DFT-r2SCAN gives Ca₄LaZn₅ (P4/mmm) a magnon bandwidth of 231 meV. DFT-r2SCAN predicts that IrPd₅ (Cmmm) has a magnon bandwidth of 358 meV. DFT-r2SCAN predicts that double perovskite CeIrO₆Sr₂ has a magnon bandwidth of 89 meV.